tetragonal intermetallic Mg3ZnGa12 (P4/mmm) by r²SCAN → shear modulus G 6.4 GPa, Young's modulus 18.6 GPa, Poisson's coefficient ν 0.45, crystal density 5.75 g/cm^3, bulk modulus under hydrostatic loading 59.6 GPa, universal elastic anisotropy (A_U) 9.3
monoclinic intermetallic V8Ga3 (C2/m) by r²SCAN → shear modulus G 80.7 GPa, Young's modulus 204 GPa, Poisson's coefficient ν 0.26, crystal density 6.78 g/cm^3, bulk modulus under hydrostatic loading 142 GPa, universal elastic anisotropy (A_U) 0.72